First-principles data

Q: What does r2SCAN give for hexagonal BaGeTeO6 (P-6c2) (remark: without LO-TO splitting)?
A: The ω_max(Γ) is 734 cm⁻¹.

Task: estimate the HSE06 result for tetragonal CaAg2Ge2 (I4/mmm) (uniaxially strained by -1% along [110]).
Answer: lowest optical-branch frequency at the BZ center (negative for an imaginary mode) 66.87 cm⁻¹